| Crystal | Space group | Case | Method | Result |
|---|---|---|---|---|
| BaFe₂(PO₄)₂ | P2₁/c | element: O, face: (1 0 0) | r²SCAN+U | surface oxygen vacancy formation energy 4.23 eV |
| SrGa₂Si₂O₈ feldspar | - | Cr dopant on a Ga site (Cr_{Ga}), site 8f at 0.13 0.07 0.88, in the growth that favours it most | r²SCAN with HSE06 band edges | defect formation energy with EF halfway between the VBM and CBM 1.21 eV |